Simulation summary

RbAgHgS2 (Cmme)
functional: r2SCAN+rVV10
formation energy from the elements: -0.58 eV/atom

As2 Cr1 O7 (No. 15)
functional: r2SCAN+U
formation energy from the elements: -1.45 eV/atom

rubidium lead tribromide (RbPbBr3) (No. 63)
functional: r2SCAN+rVV10
formation energy from the elements: -1.45 eV/atom

MgZr(PO4)2·4H2O (No. 2)
functional: r2SCAN+rVV10
formation energy from the elements: -2.05 eV/atom

Cs4 Fe4 O9 (No. 147)
functional: r2SCAN+rVV10
formation energy from the elements: -1.70 eV/atom

Cl6 Nb1 O1 Zn2 (No. 12)
functional: r2SCAN+rVV10
formation energy from the elements: -1.69 eV/atom

chalcopyrite lithium aluminum telluride
functional: LDA
formation energy from the elements: -0.68 eV/atom

Cl6 Fe1 Nb1 (No. 2)
functional: r2SCAN+U+rVV10
formation energy from the elements: -1.34 eV/atom

Cu1 Hf1 Na1 Se3 (No. 63)
functional: r²SCAN
formation energy from the elements: -1.22 eV/atom

Pt2 Sc1 Zr1 (No. 225)
functional: r²SCAN
formation energy from the elements: -1.14 eV/atom

Cl6 Hg1 Ni1 Rb2 (No. 12)
functional: r2SCAN+rVV10
formation energy from the elements: -1.52 eV/atom

Na3InCl4 (R3m), no spin
functional: r²SCAN
formation energy from the elements: -1.73 eV/atom

Ca2 Lu2 O5 (No. 160)
functional: r²SCAN
formation energy from the elements: -3.41 eV/atom

Rb1 Se6 Th2 (No. 71)
functional: r2SCAN+rVV10
formation energy from the elements: -1.68 eV/atom

Rh4 Zr3 (No. 148)
functional: r²SCAN
formation energy from the elements: -0.88 eV/atom

LuAgSe2 (R-3m)
functional: r²SCAN
formation energy from the elements: -1.33 eV/atom

nickel gallium sulfide (NiGa2S4) (No. 164)
functional: PBE
formation energy from the elements: -0.56 eV/atom

ordered Na0.5Li0.5Hg (No. 123)
functional: r²SCAN
formation energy from the elements: -0.31 eV/atom

c-boron nitride
functional: r2SCAN+D4
formation energy from the elements: -1.37 eV/atom
measured: formation enthalpy -266.8 kJ/mol (cubic (c-BN), 298 K, fluorine combustion calorimetry)

Ba5 F6 Sb2 Te5 (No. 8)
functional: rev-vdW-DF2
formation energy from the elements: -2.44 eV/atom

SrRhSi (P213)
functional: r²SCAN
formation energy from the elements: -0.78 eV/atom

Ba1 S2 Sn1 (No. 14)
functional: r2SCAN+rVV10
formation energy from the elements: -1.53 eV/atom

I1 Na2 Ni2 O4 (No. 2)
functional: r²SCAN
formation energy from the elements: -1.26 eV/atom

B1 F6 Lu1 (No. 11)
functional: r²SCAN
formation energy from the elements: -3.69 eV/atom